Simulation summary

[r2SCAN meta-GGA] orthorhombic barium fluoride in Pnma: unit cell volume (12 atoms) = 214.5 Å³
[r2SCAN meta-GGA] Li2Mo3Se4 in R-3: unit cell volume (hexagonal axes) = 1021 Å³, number of formula units Z = 6